Task: estimate the G₀W₀@r2SCAN result for tetragonal BaO2 (I4/mmm).
Answer: calculated minimum direct G0W0 band gap without excitonic effects 4.72 eV

Task: estimate the G₀W₀@r2SCAN result for Mg2VN3 (Cmc21) (gap: G0W0).
Answer: calculated minimum direct G0W0 band gap without excitonic effects 3.72 eV